Simulation summary

LAK predicts that TiPtNi2 intermetallic (space group #123) has an energy of formation of -0.6 eV/atom.

r²SCAN+rVV10 gives α-Ti3SiC2(0001)/InSe(0001) (P63/mmc) a shortest distance across of 2.44 Å and an interface dipole of -0.35 eV.

r2SCAN meta-GGA predicts that Al substituting for Zn (5-fold site) in Sr3Ag3Zn8 (space group C2/m) (1 in 16) has a density of states within about 0.4 eV of the Fermi level of 0.428 states/eV per atom.

r²SCAN shifted to the HSE06 gap predicts that Rb2ScF5 (rubidium scandium fluoride) (space group #12) has a refractive index at long wavelengths of 1.46, an electronic permittivity of 2.12, a refractive index at 589 nm of 1.46, a birefringence at long wavelengths of 0.016, a birefringence at 589 nm of 0.016 and a Abbe number of 95.

HSE06 hybrid DFT gives CsRbZrF6 (cesium rubidium zirconium fluoride) (space group #163) a calculated band gap of 8.8 eV.

r2SCAN meta-GGA gives BaAg2HfS4 (barium silver hafnium sulfide) (space group #23) an energy of formation of -1.3 eV/atom.

HSEsol+SOC gives Ti3InC (titanium indium carbide) (space group #65) a density of states within about 0.2 eV of the Fermi level of 0.383 states/eV per atom.

r²SCAN + spin-orbit coupling predicts that Cs4KLiFe2F12 (space group #166) has a magnetic anisotropy constant of -0.045 MJ/m³ and a magnetic anisotropy energy of -0.050 meV per magnetic atom.

TM gives C14H14N4O6 (space group #2) (3 GPa) a calculated smallest direct gap of 2.054 eV.

MS0 gives TaVGe (tantalum vanadium germanide) (space group #74) (-2.4% axial strain in the [100] direction) a calculated band gap of 0.0 eV.

r²SCAN+DMFT at 600 K with a fixed double counting, paramagnetic predicts that YCoNi4 (space group F-43m) (double counting: fixed, bands: r2scan, kelvin: 600) has a paramagnet's gap by DMFT of 0.0 eV, a paramagnet's largest lasting local moment along one axis by DMFT of 1.70 μB and a largest instantaneous local moment along one axis by DMFT of 1.87 μB.

r2SCAN meta-GGA gives Mg2ZnCdSe4 (magnesium zinc cadmium selenide) (space group #8) (+1% (010) biaxial strain) a lowest optical phonon at the zone centre (negative if imaginary) of 45.84 cm⁻¹, a mean electronic relative permittivity of 5.209 and a long-wavelength refractive index (mean over directions) of 2.282.

PBEsol + spin-orbit coupling gives Zr5GeSb3 (space group #193) a phonon energy below which half of the resistivity at 77 K lies of 15 meV.

r2SCAN meta-GGA gives Ga4P2AsSb (space group #156) (-1.5% (0001) biaxial strain) a strain normal to the (0001) plane of 0.503 %.

r²SCAN+U gives CrWO4 (chromium tungsten oxide) (space group #14) an energy of formation of -2.2 eV/atom.

r²SCAN+rVV10 gives Ba6P3O (space group #36) a volume of 36 Å³/atom.